Crystal & Space group & Theory & Result \\
\hline
AlC₂Mo₂V & P6₃/mmc, #194 & SevenNet-0 (machine-learned potential) & volume of the unit cell 143.9 Å³; number of formula units Z 2 \\
TaN (tantalum nitride) & P6₃/mmc, #194 & PBE & unit cell volume (Z = 2) 43.62 Å³ \\